DFT results

Bi4AuMg10 (#87) | r2SCAN+rVV10 | ρλ along the worst axis: 30.3 ×10⁻¹⁶ Ω m²
amorphous Si65Ca19La16 oxynitride with 38% N | r2SCAN meta-GGA (remark: a learned potential made the glass) | static dielectric constant: 11.485
NbSc4Te4 (#12), same cell size and shape as Sc4SbTe4 | PET-MAD-S 1.6 (machine-learned potential) | lowest zone-center optical phonon frequency (negative if imaginary): 37.58 1/cm
Pd4MoV (#47) | r2SCAN meta-GGA | G-modulus: 92.3 GPa | Young's modulus: 241 GPa | negative ratio of transverse to axial strain: 0.31 | ρ: 10.8 g cm⁻³ | inverse volume compressibility: 208 GPa | universal elastic anisotropy index: 0.87
Co2HfSc (#123) | r2SCAN meta-GGA | density of states at the Fermi level: 0.37 per eV per atom
PtBa2O3 (#71) | r2SCAN+rVV10 | ρ: 8.23 g cm⁻³ | decomposition energy ΔEd (compound minus competing phases): -8 meV per atom | cohesive energy per atom: 5.40 eV per atom
MgPSeS2 (#12), absolute temperature 600 K | r2SCAN+rVV10 | frequency ω at which the normalized cumulative κL reaches 50%: 47 1/cm | frequency ω at which the normalized cumulative κL reaches 90%: 94 1/cm
La2NiO4 (P42/ncm), (100) surface, ending in half a plane of O over O | r2SCAN+U | E_surf: 1.08 J/m2